Computed values

LAK gives Sn7Ge3PbSi (P3m1, No. 156) (remark: doubtful: it includes the strain energy of another functional's geometry) an E_mix (ref. Sn7Ge3Si2 and Sn7Ge3Pb2, both P3m1) of 7.670 meV/atom.
r2SCAN+rVV10 with HSE06 band edges predicts that selenium(10-10)/barium stannate (100) has a valence band offset ΔE_v (positive if lower in BaSnO3) of 1.05 eV and a conduction band offset ΔE_c (positive if lower in BaSnO3) of 0.0437 eV.
DFT (LDA) predicts that In9Er7O24 (R-3, No. 148) has an atomic volume of 13.2 A^3/atom.
r2SCAN shifted to the HSE06 gap predicts that monoclinic KH2PO4 (P21, No. 4) has a long-wavelength index of refraction of 1.51, an ion-clamped dielectric constant of 2.27, a n(589 nm) of 1.52, a long-wavelength birefringence of 0.034, an optical anisotropy Δn (589 nm) of 0.035 and an Abbe coefficient of 87. Experiment gives KH2PO4 (I-42d) a refractive index of 1.51 (single crystal, n0), an electronic permittivity of 2.16 (single crystal, at 500 nm, along c, square of index near 500 nm, not long-wavelength limit) and a size of the birefringence of 0.0339 (at 1064 nm).
r2SCAN+rVV10 predicts that Ga2Ba2As2P (C2/m, No. 12) has a barycentre of the filled part of the As 4s band referenced to the Fermi energy of -11.04 eV, a 4p orbital population per As atom (occupied states) of 4.1, a barycentre of the filled part of the As 4p band referenced to the Fermi energy of -3.18 eV, a 3p orbital population per P atom (occupied states) of 4.5 and a barycentre of the filled part of the P 3p band referenced to the Fermi energy of -2.74 eV.
DFT-HSE06 predicts that PbAc2MgO6 (P21/c) has a computed min. direct gap of 3.85 eV, a computed band gap in the presence of spin-orbit coupling of 3.49 eV and a computed E_g^dir (with SOC) of 3.82 eV.
HSE06 + spin-orbit coupling predicts that SnGaBa2As (P21/m, No. 11) has a ratio of electrical conductivity to relaxation time along the highest-conductivity axis at 300 K without doping of 0.096 ×10¹⁸ per Ω m s, a ratio of electrical conductivity to relaxation time along the highest-conductivity axis at 600 K without doping of 2.0 ×10¹⁸ per Ω m s, a ratio of electrical conductivity to relaxation time along the highest-conductivity axis at 900 K without doping of 6.7 ×10¹⁸ per Ω m s, a relaxation-time-normalized conductivity at 300 K (undoped, second-highest principal value) of 0.028 ×10¹⁸ per Ω m s, a relaxation-time-normalized conductivity at 600 K (undoped, second-highest principal value) of 0.54 ×10¹⁸ per Ω m s and a relaxation-time-normalized conductivity at 900 K (undoped, second-highest principal value) of 1.7 ×10¹⁸ per Ω m s.
RPBE predicts that B20 CoSi (P213) has a ΔE_f of -0.55 eV/atom. Experiment gives CoSi (P213) a formation enthalpy of -24 kcal/mol, or -0.52 eV/atom (FeSi type).
DFT-HSE06 gives ordered Ta0.4Nb0.6 (Fmmm, No. 69) a computed E_g of 0.00 eV.
DFT-HSE06 gives In2Sn2Se5 (C2/m) a computed E_g of 0.53 eV.
DFT-r2SCAN gives AlPt3Hf (C2/m, No. 12) a hafnium 5d density of states at the Fermi energy per eV per hafnium atom of 0.40, a platinum 5d density of states at the Fermi energy per eV per platinum atom of 0.17 and an aluminum 3p density of states at the Fermi energy per eV per aluminum atom of 0.22.
r2SCAN+rVV10 gives GdSBr (P21/c, No. 14) an electron band mass of 6.30 mₑ.
r2SCAN with HSE06 band edges predicts that Ni on the Ti site (Ni_Ti) in tausonite (TiSrO3) (growth conditions giving the lowest defect formation energy) (remark: further charges may be stable; The perfect crystal gains by a distortion that a defect or a carrier set off in another calculation, so it is probably unstable at 0 K, and these numbers are for the undistorted form) has a defect formation energy E^f for a mid-gap Fermi level of 0.25 eV.
DFT-r2SCAN predicts that Rh2CoSe2 (Ibam, No. 72) has an electric field gradient (EFG) V_zz at selenium nuclei of -3.48 ×10²¹ V/m² and a (V_xx − V_yy)/V_zz at the Se site of 0.88.
DFT-r2SCAN predicts that InPu (P4/mmm, No. 123) has a D_calc of 11.48 g/cm^3, an energy above the lowest-energy combination of other phases of 5 meV/atom, an energy of cohesion of 3.25 eV/atom and a DOS at the Fermi level of 1.23 per eV per atom.
r2SCAN+rVV10 predicts that orthorhombic CaCsI3 (Pnma, No. 62) has a mean Cs on-site force constant of 20 N/m, a mean Ca on-site force constant of 67 N/m and a mean I on-site force constant of 37 N/m.
PET-OMat-S (machine-learned potential) gives In2AlAg (Amm2, No. 38) a min. optical phonon freq. at Γ (imag. as negative) of 65.88 cm-1.
DFT-HSE06 gives Rb2P2SO5 (Imm2, No. 44) a computed E_g of 5.46 eV.
r2SCAN with HSE06 band edges predicts that Hf on Ba's site in BaHf2O5 (C2/m) (site 4i at 0.15 0 0.5) (remark: further charges may be stable) has a (2+/+) defect level above the top of the valence band of 4.27 eV and a (2+/+) defect level below the bottom of the conduction band of 0.84 eV.
HSE06 + spin-orbit coupling gives holes in beta-CuI (P-3m1, No. 164) a Seebeck coefficient at 300 K and a carrier concentration of 1e+18 cm⁻³ of 449 μV/K, a Seebeck coefficient at 300 K and a carrier concentration of 1e+19 cm⁻³ of 256 μV/K, a Seebeck coefficient at 300 K and a carrier concentration of 1e+20 cm⁻³ of 99 μV/K and a Seebeck coefficient at 300 K and a carrier concentration of 1e+21 cm⁻³ of 41 μV/K.
DFT-r2SCAN predicts that RhFe2Sc8 (C2/m, No. 12) has a density of states at the Fermi level of 0.74 per eV per atom.
DFT-r2SCAN gives YTl5F8 (I-4, No. 82) a valence-band hole effective mass within the ab plane of 1.5 mₑ and an effective hole mass along the crystallographic c axis of 1.2 mₑ.
DFT-r2SCAN gives a P–F defect pair (P_Ge–F_i) in zinc-blende Si0.5Ge0.5 (alloy with ordered site occupancy) (remark: P_Ge–F_i(+2) can rearrange into a lower defect; at or just beyond a band edge in HSE06) a (2+/0) defect level above the top of the valence band of -0.22 eV.
DFT-PBEsol predicts that ordered Na0.8Li0.2I (R-3m, No. 166) (biaxial ε_∥ = +2%, (11-20) plane) has an electron band mass of 0.27 mₑ.
DFT-r2SCAN gives In3BiPbTl2S8 (C2/m, No. 12) a ΔE_f of -0.61 eV/atom.
MS0 gives Be4IrGa (F-43m) a ΔE_f of -0.46 eV/atom.
DFT-PBEsol predicts that Al5Cu4Ru (P4/mmm, No. 123) has a ΔE_f of -0.32 eV/atom.
r2SCAN+rVV10 predicts that a nickel(100)/calcium oxide (100) junction has a shortest interatomic distance across the interface of 2.14 angstrom and an interfacial dipole of 3.12 eV.
HSE06 + spin-orbit coupling predicts that holes in VPbO3Cl (Pnma, No. 62) has a Seebeck coefficient at 600 K and a carrier concentration of 1e+18 cm⁻³ of 755 μV/K, a Seebeck coefficient at 600 K and a carrier concentration of 1e+19 cm⁻³ of 557 μV/K, a Seebeck coefficient at 600 K and a carrier concentration of 1e+20 cm⁻³ of 360 μV/K and a Seebeck coefficient at 600 K and a carrier concentration of 1e+21 cm⁻³ of 172 μV/K.
r2SCAN+rVV10 predicts that CaAgScTe3 (C2/m) has an energy above the convex hull of 63 meV/atom, an energy of cohesion of 4.05 eV/atom, a D_calc of 5.65 g/cm^3 and a formation energy E_f calculated with spin–orbit coupling (SOC) of -1.192 eV/atom.
DFT-r2SCAN predicts that TiPd2In (P4/mmm) has a cell parameter a of 3.251 angstrom, a c of 6.320 angstrom, a D_calc of 9.336 g/cm^3 and an avg. NN distance r_NN of 2.741 angstrom.
DFT-r2SCAN predicts that SnF3 (R-3, No. 148) has an atomic volume of 17.0 A^3/atom.